* orthorhombic Bi2 Cs1 Cu1 S4 (Cmc2$_{1}$, orthorhombic): r2SCAN+rVV10 elastic constant (C11) 96.0 GPa, elastic constant (C12) 30.4 GPa, elastic constant (C13) 16.2 GPa, elastic constant (C22) 49.4 GPa, elastic constant (C23) 16.8 GPa, elastic constant (C33) 34.0 GPa
* tetragonal Au1 Ga1 Mg2 (P4/mmm, tetragonal): r²SCAN elastic constant (C11) 82.8 GPa, elastic constant (C12) 72.3 GPa, elastic constant (C13) 60.6 GPa, elastic constant (C33) 82.1 GPa, elastic constant (C44) 47.9 GPa, elastic constant (C66) 41.8 GPa